First-principles data

## AlBAs2 (P-4m2)
PBEsol on HSE06 bands + SOC results
hole mobility at 300 K averaged over directions in the strained plane: 864.7 cm²/Vs